compound & functional & remark & minimum thermal conductivity at 300 K (Cahill-Pohl model) [W/(m K)] & high-temperature k$_{min}$ from the Cahill model [W/(m K)] & longitudinal speed of sound [km s⁻¹] & transverse acoustic velocity [km s⁻¹] \\
\hline
amorphous tin gallium indium tungsten oxide (Sn$_{0.47}$Ga$_{0.22}$In$_{0.22}$W$_{0.09}$O$_{1.87}$) & r2SCAN+rVV10 & a learned potential made the glass & 0.93 & 1.0 & 5.03 & 2.60 \\
a-Al-Hf-O (cation ratio Al:Hf = 88:12) & r2SCAN+rVV10 & a learned potential made the glass & 1.3 & 1.7 & 7.20 & 3.89 \\